{"compound": "hexagonal AlN (11-20) deposited on hexagonal Ti (10-10), which rearranged", "method": "r2SCAN+rVV10", "remark": "this method missed its lab check", "out-of-plane static dielectric constant of the film": 7.85}
{"compound": "trigonal SiO2 (10-10) deposited on fcc Al (111)", "method": "r2SCAN+rVV10", "remark": "this method missed its lab check", "out-of-plane static dielectric constant of the film": 4.60}
{"compound": "tetragonal BiOCl (001) deposited on hexagonal Ti (10-11)", "method": "r2SCAN+rVV10", "remark": "this method missed its lab check", "out-of-plane static dielectric constant of the film": 11.8}